Calculated properties

1. Pb2HfO6 (Pbcn): r2SCAN+rVV10 total spin moment per formula unit 0.00 μB
2. tetragonal AgNi2VS4 (P-42m, #111): r2SCAN meta-GGA total spin moment per formula unit 0.00 μB
3. tetragonal V2AsPO8 (I-4, #82): DFT (PBEsol) (remark: another spin order may be lower) total spin moment per formula unit 4.00 μB
4. monoclinic Ag16Cd7Ge8TcTe8Se24 (Cm, #8): r2SCAN meta-GGA total spin moment per formula unit 0.00 μB
5. trigonal Be35MoO36 (P3m1, #156): r2SCAN meta-GGA total spin moment per formula unit 4.00 μB
6. hexagonal MnWP2 (P63/mmc, #194): HSE06 hybrid DFT (remark: other calculations of this phase find no net moment) total spin moment per formula unit 4.99 μB
7. WBe2 (I4/mmm): r2SCAN meta-GGA total spin moment per formula unit 0.00 μB
8. monoclinic Bi3Mn2O7 (Cm, #8): r2SCAN+U total spin moment per formula unit 0.00 μB
9. B2 SmZn: DFT (PBE) (remark: 4f moments left out) total spin moment per formula unit 0.00 μB
10. NiGe2O5 (P21/c): r2SCAN+U total spin moment per formula unit 0.00 μB
11. cubic Fe2CoSn (F-43m, #216): revTPSS total spin moment per formula unit 5.37 μB
12. monoclinic Mn2Zn6Ge (C2/m, #12): r2SCAN meta-GGA total spin moment per formula unit 0.00 μB
13. tetragonal Mo5Si2 (I4/mmm, #139): r2SCAN meta-GGA total spin moment per formula unit 0.00 μB
14. tetragonal RbMgRu4SiAs3 (I4/mmm, #139): r2SCAN meta-GGA total spin moment per formula unit 0.00 μB
15. Heusler Ru2MnGa: r2SCANh (remark: in its own antiferromagnetic order) total spin moment per formula unit 0.00 μB
16. tetragonal C4H12Cl2CuN20 (P4nc, #104): rVV10 total spin moment per formula unit 1.00 μB
17. orthorhombic TiSBr (Pmmn, #59): r2SCAN+rVV10 total spin moment per formula unit 0.00 μB
18. monoclinic TlLaO3 (P21/m, #11): r2SCAN meta-GGA total spin moment per formula unit 0.00 μB
19. rhombohedral Ac2AsSe (R-3m, #166): r2SCAN meta-GGA total spin moment per formula unit 0.00 μB
20. tetragonal Hg2CdZn2Be3Te8 (P-4, #81): r2SCAN+rVV10 total spin moment per formula unit 0.00 μB
21. orthorhombic copper(II) metasilicate (Pmma, #51): r2SCAN+D3(BJ) (remark: not the ground state) total spin moment per formula unit 1.0 μB
22. Mn2TaSn (Fm-3m): r2SCAN meta-GGA total spin moment per formula unit 5.34 μB
23. cubic MnCu4In (F-43m, #216): SCAN+rVV10 total spin moment per formula unit 4.21 μB
24. B2 NiMn (Pm-3m, #221): vdW-DF-cx total spin moment per formula unit 4.33 μB